Calculated properties

According to GGA-PBEsol, a vanadium atom occupying a tungsten lattice site in a sheet of WS₂ (tungsten(IV) sulfide) (25% V) has a thickness excluding van der Waals radii of 3.122 Å, an average distance from the impurity site to the 6 nearest atoms of 2.346 Å and a per-atom area change ΔA/A0 of 0.405 %.
According to rev-vdW-DF2, a sheet of WO2F2 (Pmc21) (1 layer) has a thickness excluding van der Waals radii of 3.688 Å, a unit cell dimension a of 3.886 Å and a lattice constant b of 7.703 Å.